Simulation summary

Within DFT (r2SCAN), orthorhombic Y4PdC2 [Cmcm] is found to have a local magnetic moment on C of 0.03 μB.

Within r2SCAN+U, monoclinic Cs2RbPuCl6 [P2_1/c] is found to have a local magnetic moment on Pu of 4.71 μB.

Within r2SCAN+rVV10, orthorhombic Sr3CrAs3 [Cmce] is found to have a local magnetic moment on Cr of 2.93 μB.

Within DFT (r2SCAN), hexagonal La5YSn3 [P6_3/mcm] is found to have a local magnetic moment on Y of 0.63 μB and a local magnetic moment on Sn of -0.08 μB.

tetragonal LaNbSn [P4/nmm] was studied in DFT (r2SCAN), where its local magnetic moment on La equals 0.24 μB and its local magnetic moment on Nb equals -0.03 μB.

Within r2SCAN+rVV10, tetragonal Cs4MnS4 [P4_2/nmc] is found to have a local magnetic moment on Mn of 2.79 μB and a local magnetic moment on S of -0.04 μB.

Within r2SCAN+U, triclinic KNiH9C2O10 [P-1] is found to have a local magnetic moment on Ni of 1.73 μB.

CdMnBr4 [R-3m] was studied in r2SCAN+U+rVV10, where its local magnetic moment on Mn equals 4.58 μB.

Within DFT (r2SCAN), rhombohedral CuMn4PaS8 [R3m] is found to have a local magnetic moment on Cu of -0.13 μB and a local magnetic moment on Pa of 0.09 μB.

monoclinic FeV3O8 [C2] was studied in r2SCAN+U, where its local magnetic moment on Fe equals 3.76 μB.

HfCrCo4 [F-43m] was studied in DFT (r2SCAN), where its local magnetic moment on Hf equals -0.25 μB, its local magnetic moment on Cr equals 3.23 μB and its local magnetic moment on Co equals 1.79 μB.

tetragonal Cs3VCl7 [P4/mbm] was studied in r2SCAN+U+rVV10, where its local magnetic moment on V equals 0.97 μB.

monoclinic Cs2PuCl4F2 [C2/m] was studied in r2SCAN+rVV10, where its local magnetic moment on Pu equals 3.46 μB.

Within DFT (r2SCAN), NaLi2ZnF6 [C2/c] is found to have a local magnetic moment on Zn of 0.30 μB.

Within DFT (r2SCAN), tetragonal CoNiPt [I4mm] is found to have a local magnetic moment on Co of 2.12 μB, a local magnetic moment on Ni of 0.87 μB and a local magnetic moment on Pt of 0.30 μB.

Within DFT (r2SCAN), monoclinic Li3CrV2Se6 [C2/m] is found to have a local magnetic moment on Cr of 2.98 μB and a local magnetic moment on V of 1.93 μB.